Simulation summary

compound	symmetry	case	method	remark	result	expt.
Nb3V5O20	P4/n, no. 85	-	r2SCAN+U, of the electrons alone, at long wavelengths	-	refractive index 2.270; birefringence 0.360	-
Sr(N3)2	Fddd, no. 70	-	revPBE	of the electrons alone, at long wavelengths	refractive index 1.66; birefringence 0.378	-
Ca2Ta2O7	C2	-	BLYP	of the electrons alone, at long wavelengths	refractive index 2.14; birefringence 0.0197	-
rock-salt RbF	-	structure from r2SCAN relaxation	r2SCAN with independent particles and r2SCAN's gap, at long wavelengths	-	refractive index 1.46; birefringence 0.000	refractive index = 1.389 (long-wavelength limit, n infinity)
rutile SnO2	P4_2/mnm, no. 136	-	RPBE	of the electrons alone, at long wavelengths	refractive index 2.23; birefringence 0.0552	refractive index = 2 (rutile, approximate), size of the birefringence = 0.097 (cassiterite (rutile), at 589 nm)
ullmannite-type IrSbSe	P2_13, no. 198	-	r²SCAN	-	refractive index 3.987	-
CdCl2-type NiI2	R-3m, no. 166	-	RPBE	of the electrons alone, at long wavelengths	refractive index 2.38; birefringence 1.02	-
triclinic ZnMoO4	-	-	r2SCAN0	of the electrons alone, at long wavelengths	refractive index 1.79; birefringence 0.0459	-
HfSiO4	I41/amd	-	PBEsol, of the electrons alone, at long wavelengths	-	refractive index 1.999; birefringence 0.058	-